1. monoclinic ordered SnSe₀.₅S₀.₅ (P2₁/m, no. 11): r2SCAN+rVV10 (remark: with a line 99% as strong at 226 cm⁻¹) frequency of the most intense infrared-active mode 127 1/cm